Calculated properties

ordered Hg0.25Cd0.75Se (P-43m), in the HgZn3Se4 lattice by HSE → lowest optical phonon at the zone centre (negative if imaginary) -34.23 cm⁻¹
MoW4Ta (P21/m) by r²SCAN → bulk modulus 292 GPa
AuLa2(101) surface (Pnma), terminated by half a plane of La, with La beneath and, on the other side, terminated by half a plane of La, with Au beneath by r²SCAN → mean surface energy 0.96 J/m², mean tensile surface stress averaged over directions 1.1 N/m
gadolinium oxytelluride (Gd2O2Te) (I4/mmm), temperature: 600 K by r²SCAN → lattice thermal conductivity (a) 3.3 W/(m K), lattice thermal conductivity (b) 3.3 W/(m K), lattice thermal conductivity (c) 0.93 W/(m K)